Calculated properties

| Formula | Symmetry | Case | Method | Remark | Result |
|---|---|---|---|---|---|
| CoGa6Ni2 | P-3m1 | - | r2SCAN | - | n(Ga 4p) per atom summed over filled states 2.1; band center ε_4p − E_F of occupied Ga states -3.80 eV |
| BaCd2K2Te4 | C2/m | - | r²SCAN+rVV10 | - | E_hull 22 meV per atom; cohesive energy per atom 3.00 eV atom⁻¹; crystal density 4.67 g/cm³; formation energy with SOC -1.130 eV atom⁻¹ |
| As4MgPd6 | P-6m2 | - | r2SCAN | - | V_zz at the Mg nucleus -0.22 ×10²¹ V/m²; Mg quadrupolar asymmetry parameter η_Q 0.00; magnitude of C_Q(Mg) 1.08 MHz; highest Mg NQR frequency 0.323 MHz |
| Ga8Ru3Y3 | C2/m | Sc_Y defect (16-fold site), site fraction 1/6 | SCAN+rVV10 | - | DOS within ~0.4 eV of E_F 0.492 states/eV per atom |
| CsAg3ZrTe4 | P21/m | - | r²SCAN+rVV10 | - | calculated E_g^dir 1.70 eV; calculated E_g (with SOC) 1.38 eV |
| Mg2V2O7 (magnesium pyrovanadate) | C2/m | - | r2SCAN | - | one-dimensional r.m.s. amplitude of vibration of magnesium atoms at 298 K 0.089 Å; one-dimensional r.m.s. amplitude of vibration of vanadium atoms at 298 K 0.094 Å; one-dimensional r.m.s. amplitude of vibration of oxygen atoms at 298 K 0.116 Å |
| B3Ni | P-1 | - | r2SCAN | - | crystal density 4.78 g/cm³; decomposition energy (negative if stable) 96 meV per atom; cohesive energy per atom 5.83 eV atom⁻¹; density of states at the Fermi level 0.14 per eV per atom |
| Ag3Ca2Cl8 | C2/m | - | r²SCAN+rVV10 | - | net spin moment 0.00 μB per atom |
| delafossite copper scandium oxide | R-3m | - | an optimally tuned hybrid (PBE-based, with a spin-orbit correction) | - | offset of the lowest direct gap above the band gap, calculated with the optimally tuned hybrid 0.05 eV |
| Ga2MoNiO6 | C2/c | - | r²SCAN+U | - | E_hull 62 meV per atom; crystal density 5.77 g/cm³ |
| CaV0.625Zr0.375O3 | Pnma | random alloy | r²SCAN+U | - | formation enthalpy -3.20 eV atom⁻¹ |
| Bi7Ta3O18 | P1 | - | r2SCAN | signs depend on the cell's orientation | ionic contribution to the Pockels coefficient r33 3.64 pm/V; ionic contribution to the Pockels coefficient r42 3.21 pm/V; ionic contribution to the Pockels coefficient r12 3.25 pm/V; ionic contribution to the Pockels coefficient r11 2.87 pm/V; ionic contribution to the Pockels coefficient r62 -1.73 pm/V; ionic contribution to the Pockels coefficient r61 1.58 pm/V |